{"compound": "orthorhombic RbY₂CuS₄", "space_group": "#63", "system": "conduction-band electrons", "method": "r²SCAN+SOC", "600 K Seebeck coefficient when doped to 1e+18 carriers per cubic centimeter [μV K⁻¹]": -576, "600 K Seebeck coefficient when doped to 1e+19 carriers per cubic centimeter [μV K⁻¹]": -379, "600 K Seebeck coefficient when doped to 1e+20 carriers per cubic centimeter [μV K⁻¹]": -192, "600 K Seebeck coefficient when doped to 1e+21 carriers per cubic centimeter [μV K⁻¹]": -51}
{"compound": "orthorhombic SrRhSn₂", "space_group": "#63", "method": "DFT-r2SCAN", "shear modulus G [GPa]": 31.8, "Young's modulus [GPa]": 81.3, "lateral contraction ratio ν": 0.28, "density [g cm⁻³]": 7.26, "bulk modulus B [GPa]": 57.7, "universal elastic anisotropy index": 0.87}
{"compound": "rhombohedral Li₄PaU₃S₈", "space_group": "#166", "method": "DFT-r2SCAN", "absolute value of the spin moment μS at the Pa site (SOC included) [μB]": 1.03, "absolute value of the spin moment μS at the U site (SOC included) [μB]": 2.31}
{"compound": "tetragonal CuGa₂PS₂", "space_group": "#119", "method": "DFT-r2SCAN", "volume per atom [Å³ per atom]": 19.2}
{"compound": "MgRhCu", "space_group": "Imma", "method": "DFT-r2SCAN", "copper electric field gradient (Vzz) [×10²¹ V/m²]": -4.70, "electric field gradient asymmetry η at the copper nucleus": 0.12, "magnitude of e²qQ/h at the Cu site [MHz]": 25.0, "highest zero-field quadrupole resonance frequency of the Cu nuclei [MHz]": 12.5}
{"compound": "rhombohedral Li(O₂)₄", "space_group": "#166", "method": "r²SCAN+rVV10", "lithium electric field gradient (Vzz) [×10²¹ V/m²]": -0.11, "electric field gradient asymmetry η at the lithium nucleus": 0.00, "highest zero-field quadrupole resonance frequency of the Li nuclei [MHz]": 0.053}
{"compound": "orthorhombic Ag₂GeS₃(100) on top of vacancy-ordered double perovskite Cs₂ZrCl₆(111)", "method": "r²SCAN+rVV10", "interfacial work of separation [J m⁻²]": 0.221, "shortest interatomic distance across the interface [angstrom]": 3.26, "interface dipole [eV]": 0.518}
{"compound": "P63/mcm Sc5Ge3(0001) on P-3m1 CaZn2P2(0001)", "method": "r²SCAN+rVV10", "shortest interatomic distance across the interface [angstrom]": 2.51, "interface dipole [eV]": -1.53}